formula	symmetry	functional	result
Ti4Co3IrAs4	P-43m	hybrid DFT (HSE06)	cell volume (12 atoms) 177.9 Å³; volume per atom 14.82 Å³
Ti2Nb2Te	P4/nmm	r2SCAN+rVV10	cell volume 197.7 Å³; number of atoms in the cell 10
MgZnSi2N4	Pc	DFT (PBE)	cell volume (16 atoms) 171.2 Å³
Mg4VO5	I4/m	r2SCAN+U	cell volume 189.8 Å³; number of formula units Z 2
BiPdSe	P213	DFT (r2SCAN)	cell volume 274.2 Å³; number of formula units Z 4
CdVAsO6	P-1	DFT (LDA)	cell volume 203.2 Å³; number of formula units Z 2
Ba6SiGeO2	I-42m	DFT (PBEsol)	cell volume 591.2 Å³; number of formula units Z 2; volume per atom 29.56 Å³
filled skutterudite LaRu4P12	-	r2SCAN+rVV10	cell volume 525.3 Å³; number of atoms in the cell 34; volume per atom 15.45 Å³
ScTaO4	I4_1/a	DFT (r2SCAN)	cell volume 261.1 Å³; number of formula units Z 4
Sr7CaBi16O48	P-31m	hybrid DFT (HSE06)	cell volume 1136 Å³; number of formula units Z 1
CaPdNiP2	I-4m2	PET-OMat-S (machine-learned potential)	cell volume (10 atoms) 157.3 Å³
Co3As2O6	Pbam	r2SCAN+U	cell volume 700.9 Å³; number of atoms in the cell 44
ScTi2Al4	I4/mmm	DFT (r2SCAN)	cell volume (Z = 2) 245.0 Å³
GaAlPSb	P3m1	DFT (PBE)	cell volume 100.3 Å³; number of formula units Z 1
Li4In3GaSe8	R3m	DFT (PBE)	cell volume (hexagonal axes, 48 atoms) 1263 Å³
RbTi2CP	P4mm	PET-OMat-S (machine-learned potential)	cell volume (5 atoms) 118.5 Å³
PdSe2	Pa-3	DFT (PBE)	cell volume (12 atoms) 246.2 Å³
RuCo3Ge3Si	R3	PET-OMat-S (machine-learned potential)	cell volume (hexagonal axes, Z = 3) 305.0 Å³
Mg2ScSn3	Cmmm	DFT (r2SCAN)	cell volume 275.1 Å³; number of formula units Z 2
Gd12Ga4O23	Pm	DFT (r2SCAN)	cell volume (39 atoms) 555.4 Å³
WC-type VN	P-6m2	DFT (PBE)	cell volume (Z = 1) 17.19 Å³; volume per atom 8.595 Å³
MgCd2ZnTe4	P-4m2	DFT (r2SCAN)	cell volume 264.9 Å³; number of formula units Z 1
BaMg2AuGa	I4mm	DFT (r2SCAN)	cell volume (Z = 2) 254.6 Å³; volume per atom 25.46 Å³
Li5Cu2Fe5O12	C2	DFT (r2SCAN)	cell volume 441.6 Å³; number of atoms in the cell 48
IrRu4Ag	P3m1	HISS	cell volume 83.07 Å³; number of formula units Z 1
ScInS2	P-3m1	DFT (PBEsol)	cell volume (4 atoms) 87.67 Å³
Ti3InN	R-3m	DFT (r2SCAN)	cell volume (hexagonal axes, 15 atoms) 220.4 Å³
W4SeTe7	Pm	r2SCAN+rVV10	cell volume 302.8 Å³; number of formula units Z 1; volume per atom 25.23 Å³
Ni2Co3O8	R-3m	DFT (r2SCAN)	cell volume (hexagonal axes) 382.6 Å³; number of formula units Z 3; volume per atom 9.810 Å³
Na2ZnSiO4	I-4	hybrid DFT (HSE06)	cell volume (Z = 2) 199.7 Å³
Pb3MgHg2Te6	Cmmm	MACE-MPA-0 (machine-learned potential)	cell volume 776.1 Å³; number of atoms in the cell 24
Na2Te	Fm-3m	DFT (PBEsol)	cell volume 381.3 Å³; number of atoms in the cell 12; volume per atom 31.78 Å³